Formula & Symmetry & Functional & Result \\
\hline
rhombohedral Pt2NiAl3 & No. 160 & PBEsol & unit cell volume (hexagonal axes, 18 atoms) 294.2 Å³ \\
tetragonal WCrO4 & No. 113 & PBEsol & unit cell volume 121.7 Å³; number of formula units Z 2 \\
Ti6Ni7 & R-3m & PBEsol & unit cell volume (hexagonal axes) 497.2 Å³; number of formula units Z 3 \\
monoclinic Y3Ni6N & No. 8 & r2SCAN & unit cell volume (80 atoms) 1187 Å³ \\
rhombohedral Ca2CdSO6 & No. 148 & r²SCAN+D3(BJ)-ATM & unit cell volume (hexagonal axes) 331.4 Å³; number of atoms in the cell 30 \\
tetragonal Pd5ZnSe & No. 123 & LDA & unit cell volume (Z = 1) 105.2 Å³ \\
YSc2In3N6 & C2 & PBEsol & unit cell volume 298.4 Å³; number of formula units Z 2; volume per atom 12.43 Å³ \\
tetragonal Zn2SiTe4 & No. 121 & r²SCAN+rVV10 & unit cell volume 416.9 Å³; number of atoms in the cell 14 \\
Li2CaGe & Fm-3m & r2SCAN & unit cell volume (Z = 4) 286.1 Å³; volume per atom 17.88 Å³ \\
C15 MgCu2 & - & r2SCAN & unit cell volume (24 atoms) 336.7 Å³ \\
orthorhombic Ba2WPN5 & No. 62 & r2SCAN & unit cell volume (Z = 4) 671.4 Å³; volume per atom 18.65 Å³ \\
cubic VF3 & No. 221 & optB88-vdW & unit cell volume (Z = 1) 57.21 Å³ \\
orthorhombic SnGe2TiO8 & No. 35 & PET-MAD-S 1.6 (machine-learned potential) & unit cell volume 246.4 Å³; number of formula units Z 2 \\
Mn2HSBr & I4mm & r²SCAN+rVV10 & unit cell volume 184.5 Å³; number of formula units Z 2 \\
η-Ti3N2 & No. 166 & PET-OMat-S (machine-learned potential) & unit cell volume (hexagonal axes, 15 atoms) 170.1 Å³ \\
MgGeO3 ilmenite & - & rigid-ion Morse (force field) & unit cell volume (hexagonal axes) 297.8 Å³; number of atoms in the cell 30 \\